{"formula": "orthorhombic RhCu", "sg": "Amm2", "xc": "HSE06", "unit cell volume [Å³]": 154.7, "number of atoms in the cell": 12, "volume per atom [Å³]": 12.89}
{"formula": "triclinic Be6Nb2VN9", "sg": "P1", "xc": "r2SCAN", "cell volume V (Z = 1) [Å³]": 168.7, "volume per atom [Å³]": 9.370}
{"formula": "L21 MnCo2As", "xc": "r2SCAN", "volume of the unit cell (16 atoms) [Å³]": 188.8}
{"formula": "trigonal Ga5AlAs6", "sg": "P3m1", "xc": "PET-MAD-S 1.6 (machine-learned potential)", "unit cell volume [Å³]": 274.0, "number of atoms in the cell": 12, "volume per atom [Å³]": 22.84}
{"formula": "γ-TiAl", "sg": "P4/mmm", "xc": "EAM (force field)", "conventional cell volume [Å³]": 33.46, "number of atoms in the cell": 2, "volume per atom [Å³]": 16.73}
{"formula": "rhombohedral ScI3", "sg": "R-3", "xc": "r2SCAN+rVV10", "conventional cell volume (hexagonal axes, Z = 6) [Å³]": 909.1}
{"formula": "trigonal GaCrMoTe4", "sg": "P3m1", "xc": "r2SCAN+rVV10", "unit-cell volume (77 atoms) [Å³]": 2007, "volume per atom [Å³]": 26.07}
{"formula": "tetragonal Zr2MoB2", "sg": "P4/mbm", "xc": "r2SCAN", "unit cell volume [Å³]": 137.5, "number of atoms in the cell": 10}
{"formula": "BAl6P6As", "sg": "R3m", "xc": "LDA", "unit cell volume (hexagonal axes, Z = 3) [Å³]": 802.4}
{"formula": "tetragonal Ti2W3Tc", "sg": "P4/mmm", "xc": "PBEsol", "volume of the unit cell [Å³]": 91.20, "number of formula units Z": 1}
{"formula": "trigonal NiSbAsO6", "sg": "P312", "xc": "HSE06", "unit cell volume [Å³]": 95.31, "number of atoms in the cell": 9}
{"formula": "orthorhombic SrAgAl3", "sg": "Cmcm", "xc": "r2SCAN", "conventional cell volume (Z = 4) [Å³]": 435.4}